GW (G0W0@PBE) run on Y₂AlN₃ (space group P3̄m1) finished: computed Eg = 1.04 eV
PBE+D3(BJ) run on ordered SrTe₀.₅Se₀.₅ (space group P4/mmm) finished: computed Eg = 2.06 eV
GGA-PBEsol run on MnCoS2 (space group R-3m), +2% uniaxial strain along [0001] finished: computed Eg = 0.00 eV
GGA-PBE run on In₄GaAl₂P₇ (space group R3m), -3% [0001] uniaxial strain finished: computed Eg = 0.95 eV
HSE run on elpasolite Cs₂NaLuF₆ finished: computed Eg = 9.17 eV
HSE run on FePtP₄ (space group P2₁/c) finished: computed Eg = 0.00 eV
WC run on NaLi₂P (space group Fm3̄m) finished: computed Eg = 1.39 eV
GW (G0W0@PBEsol) run on gallium arsenide, external pressure of 2 GPa finished: computed Eg = 1.55 eV [experiment: GaAs (F-43m) at ambient pressure: band gap = 1.42 eV (298 K, direct)]
QSGW run on LaPtSb (space group F4̄3m) finished: computed Eg = 0.68 eV
HSE run on Rb2HgSnTe4 (space group I-42m) finished: computed Eg = 1.24 eV
GGA-PBE run on C11b tungsten disilicide, (101) surface, film 14.9 angstroms in thickness finished: computed Eg = 0.00 eV [experiment: WSi2 (hexagonal, P6222): band gap = 0.4 eV (film, from temperature dependence of resistivity, resistivity versus temperature)]
HSE06@PBE run on LuBSe₃ (space group R3̄c) finished: computed Eg = 2.56 eV